DFT results

At the PBE0 level, the yttrium-nitrogen pair (Y_{Al}–N_{O}) in alpha-Al2O3 [R-3c, No. 167] (remark: the host may rearrange around N_O–Y_Al(+3)) shows a metastable (3+/2+) triple donor level above the valence band of 1.53 eV.
At the PET-MAD-S 1.6 (machine-learned potential) level, Y2ScInN4 [Pmmm] shows a G_VRH of 117.2 GPa, a VRH Young's modulus of 286.2 GPa, a Poisson's ratio (Voigt–Reuss–Hill average) of 0.221, a longitudinal wave velocity of the polycrystalline aggregate of 7.334 km s⁻¹, an aggregate shear-wave velocity V_S of 4.388 km s⁻¹ and a θ_D from elastic constants of 608.3 K.
According to r²SCAN, RuO2F [Pnna, No. 52] has a magnetic moment per atom of 0.00 μB per atom.
At the r²SCAN level, HfNiRh4Zn2 [P4/mmm] shows a volume dependence of the magnetic moment, ∂ln m/∂ln V of 0.68 and a bulk modulus of 205 GPa.
At the r2SCAN with HSE06 band edges level, W on Mg's site in Mg3WN4 [Pmn21] (site 4b at 0.25 0.33 0.5) shows a (1+/0) donor level above the valence band of 3.24 eV, a (1+/0) donor level below the conduction band of 1.59 eV, a (0/1−) acceptor level above the valence band of 4.13 eV, a (0/1−) acceptor level below the conduction band of 0.70 eV, a (1−/2−) double acceptor level above the valence band of 4.22 eV and a (1−/2−) double acceptor level below the conduction band of 0.60 eV.
At the r²SCAN level, Cr8AlGe2C4 [P-6m2, No. 187] shows a formation energy of 0.02 eV atom⁻¹.
At the HSE level, the hydrogen-germanium pair (H_{i}–Ge_{Y}) in cubic Y2O3 shows a total magnetic moment in charge state +2 of 0 μ_B, a total magnetic moment in charge state 0 of 0 μ_B and a total magnetic moment in charge state -2 of 0 μ_B.
According to r²SCAN, Ir4AlB3 [Pmmm, No. 47] has a 450 nm reflectance of 44 %, a 550 nm reflectance of 42 %, a 633 nm reflectance of 42 % and a 650 nm reflectance of 42 %.
According to r²SCAN, YThAl6 [P-6m2] has a n(Y 4d) per atom summed over filled states of 2.3, an occupied Y 4d band centre relative to E_F of -2.13 eV, a n(Th 6d) per atom summed over filled states of 3.3, an occupied Th 6d band centre relative to E_F of -2.49 eV, a n(Th 5f) per atom summed over filled states of 0.4 and an occupied Th 5f band centre relative to E_F of -1.40 eV.
According to HSE06+SOC, hole carriers in InNbO4 [Pnc2, No. 30] has a 300 K Seebeck coefficient when doped to 1e+18 carriers per cubic centimeter of 669 μV/K, a 300 K Seebeck coefficient when doped to 1e+19 carriers per cubic centimeter of 471 μV/K, a 300 K Seebeck coefficient when doped to 1e+20 carriers per cubic centimeter of 276 μV/K and a 300 K Seebeck coefficient when doped to 1e+21 carriers per cubic centimeter of 104 μV/K.
At the HISS level, the (110) facet of Y2Sc2AlN5 [C2/m, No. 12] (thickness t = 12.1 Å) shows an E_vac − E_VBM of 3.54 eV.
According to r²SCAN, TaCoRhPd [Pmmm, No. 47] has a stiffness matrix element C44 of 139 GPa, a stiffness matrix element C55 of 184 GPa and a stiffness matrix element C66 of 147 GPa.
At the r²SCAN level, Yb6Cl13 [C2/c, No. 15] shows an Yb spin moment magnitude (with SOC) of 0.08 μ_B and a total spin mag. moment incl. SO coupling of 0.49 μB per formula unit.
At the r²SCAN level, Zr4InSi [P4/mcc, No. 124] shows an ε″ (interband, 0.5 eV) of 64, an ε″ (interband, 0.75 eV) of 37, an ε″ (interband, 1 eV) of 35, an ε″ (interband, 1.25 eV) of 28, an ε″ (interband, 1.5 eV) of 20 and an ε″ (interband, 2 eV) of 18.
According to r2SCAN+rVV10, chalcopyrite CuBS2 (101) on a rhombohedral alumina (01-12) substrate has a work of separation W_sep of 0.76 J m⁻², a smallest cross-interface atomic separation of 1.98 Å and an interface dipole of 0.86 eV.
According to r2SCAN+D3(BJ), a two-dimensional structure of RhTeBr [P3m1, No. 156] (2L) has a cleavage energy E_cl of 0.38 J m⁻².
According to r2SCAN with HSE06 band edges, a substitutional magnesium impurity at the aluminum site in Ca2Al2O5 [Fmmm, No. 69] (8g site at (0.32, 0, 0)) (remark: further charges may be stable) has a number of unpaired electrons per defect of charge 0 of 1 and a number of unpaired electrons per defect of charge -1 of 0.00.
According to MACE-MPA-0+D3(BJ) (machine-learned potential), CaLu2ZrO6 [R3, No. 146] has a bulk modulus K of 146 GPa.
According to r²SCAN, La2Ni4AuSi3 [P-4m2, No. 115] has a CIE L* of 78, an a* (CIELAB colour) of 0.00, a b* coordinate in CIELAB colour space of 9 and a C* (CIELAB color) of 9.
According to PBEsol0, CsK2TlCl4 [P2/m, No. 10] (biaxially strained by +0.5% in the (010) plane) has an energy at which optical absorption first reaches 10 per micrometre of 5.963 eV, a R at 589 nm of 6.172 %, a n(589 nm) of 1.661, an extinction coefficient k at 589 nm of 0.000, a n(193 nm) of 2.229 and an extinction coefficient k at 193 nm of 0.389.
According to HSE, NaSrSmCl6 [P-31c, No. 163] (remark: 4f levels left out) has a calculated VBM–CBM gap of 6.39 eV.
At the r²SCAN level, the oxygen-hafnium pair (O_{N}–Hf_{Si}) in beta-Si3N4 shows an E_bind for (Hf_{Si}-O_{N})¹⁺ from Hf_{Si}⁰ + O_{N}¹⁺ (positive means attraction) of 0.70 eV.
At the r²SCAN level, Ti2PdAl [P4/mmm, No. 123] shows a zz component of the Ti electric-field-gradient tensor in its principal axis system of 0.22 ×10²¹ V/m², a (V_xx − V_yy)/V_zz at the Ti site of 0.14, a size of the Ti NMR quadrupolar coupling C_Q of 1.29 MHz, a Ti NQR frequency ν_NQR (highest line) of 0.276 MHz, a zz component of the Pd electric-field-gradient tensor in its principal axis system of -6.71 ×10²¹ V/m² and a (V_xx − V_yy)/V_zz at the Pd site of 0.00.
According to PBEsol+DMFT, ZrTiSi [I4/mmm, No. 139] has a maximum long-time d-shell magnetic moment in the paramagnetic phase of 0.308 μ_B, an instantaneous d-shell moment (maximum over sites) of 1.660 μ_B and a quasiparticle mass renormalization of 1.232.
According to r²SCAN, Ba3Au3In8 [Immm] has an ε′(633 nm) of -3.1 and an absorptive part ε_2 of the complex permittivity for 633 nm light of 26.
At the r²SCAN level, cubic In2Ge2O7 shows an E_hull of 0.0 meV atom⁻¹, a cohesive energy of 4.79 eV atom⁻¹ and a D_calc of 7.00 g/cm^3.
At the r2SCAN+rVV10 level, fcc silver (100) on an orthorhombic thorium disulfide (100) substrate (remark: this method failed a lab check: work of separation) shows a work of separation W_sep of 0.849 J m⁻².
According to HSE06+D3, C4H15B11Br6Si [P-1, No. 2] has a calculated VBM–CBM gap of 4.96 eV.
At the r2SCAN+rVV10 level, InGa3As4 [P-43m] shows a calculated VBM–CBM gap of 0.62 eV. When In0.25Ga0.75As (alloy, F-43m) is measured, the band gap is 1.18 eV (film, strained on GaAs, optical measurement).
At the HSE level, the silicon-aluminum pair (Si_{Hf}–Al_{Zr}) in ordered Hf0.5Zr0.5O2 [Pc, No. 7] (ordered alloy) (remark: the host may rearrange around Al_Zr–Si_Hf(+1)) shows an E_bind for (Al_{Zr}-Si_{Hf})¹⁺ from Al_{Zr}⁰ + Si_{Hf}¹⁺ (positive means attraction) of 0.52 eV.
According to r²SCAN, YSc4Rh5 [P4/mmm, No. 123] has a 450 nm reflectance of 29 %, a 550 nm reflectance of 46 %, a 633 nm reflectance of 56 % and a 650 nm reflectance of 56 %.
At the r2SCAN+rVV10 level, RbPbCuCl6 [C2, No. 5] shows an effective hole mass 16° away from the [101] direction of 5.8 m_0, an effective hole mass 19° away from the [10−1] direction of 11 m_0 and a hole effective mass along the b axis of 14 m_0.